F7 Fe1 Tc1 in P-1 was studied in r²SCAN with spin-orbit coupling in second variation, where its orbital moment of the most magnetic atom in r2SCAN equals 0.022 μB.